{"formula": "HgInGaTe4", "sg": "I-4, No. 82", "xc": "r2SCAN+rVV10", "unit-cell volume [Å³]": 465.1, "number of atoms in the cell": 14, "volume per atom [Å³]": 33.22}